1. LaPdPtSi [#129]: r2SCAN states at the Fermi level 0.48 per eV per atom
2. ScMnGa [#74]: r2SCAN states at the Fermi level 0.66 per eV per atom
3. Hf5Co2Au [#140]: r2SCAN states at the Fermi level 0.83 per eV per atom
4. Ni3Co3S8 [#166]: r2SCAN states at the Fermi level 0.48 per eV per atom
5. Ta4Fe5Zn [#123]: r2SCAN states at the Fermi level 0.51 per eV per atom
6. BaCuAsF [#129]: r2SCAN states at the Fermi level 0.34 per eV per atom
7. SrAu9Sn2 [R-3m]: r2SCAN states at the Fermi level 0.32 per eV per atom
8. β-Mg17Al12: r2SCAN states at the Fermi level 0.34 per eV per atom
9. RhBiSb [#14]: r2SCAN states at the Fermi level 0.095 per eV per atom
10. LaNiRhIn2 [#129]: r2SCAN states at the Fermi level 0.59 per eV per atom
11. RaNb2F11 [#72]: r2SCAN states at the Fermi level 0.092 per eV per atom
12. HfPt6In [P4/mmm]: r2SCAN states at the Fermi level 0.51 per eV per atom
13. Y2RhPd [#225]: r2SCAN states at the Fermi level 0.51 per eV per atom
14. Sr2AgGa [P4/mmm]: r2SCAN states at the Fermi level 0.70 per eV per atom
15. LaRhGe2Si [#107]: r2SCAN states at the Fermi level 0.33 per eV per atom
16. CaYPtGa [#38]: r2SCAN states at the Fermi level 0.66 per eV per atom
17. YPd4In2Al [R-3m]: r2SCAN states at the Fermi level 0.38 per eV per atom
18. LiBaHgF6 [#149]: r2SCAN states at the Fermi level 0.79 per eV per atom
19. Pd3Zn [#139]: r2SCAN states at the Fermi level 0.56 per eV per atom
20. La2CoSn4 [#38]: r2SCAN states at the Fermi level 0.40 per eV per atom
21. LaTe [#194]: r2SCAN+rVV10 states at the Fermi level 0.23 per eV per atom
22. NiRh6Zn [#12]: r2SCAN states at the Fermi level 0.86 per eV per atom
23. Nb2CoSi2 [#12]: r2SCAN states at the Fermi level 0.30 per eV per atom
24. WCrMnGa [#216]: r2SCAN states at the Fermi level 0.77 per eV per atom